| crystal | symmetry | functional | result |
|---|---|---|---|
| Y-Ni-Al compound Y2Ni3Al | #194 | r2SCAN | NN Ni–Al separation 2.53 Å; NN Y–Ni separation 2.92 Å |
| sodium gold sulfide (NaAuS) | #68 | r2SCAN | NN Au–S separation 2.31 Å; NN Na–S separation 2.80 Å |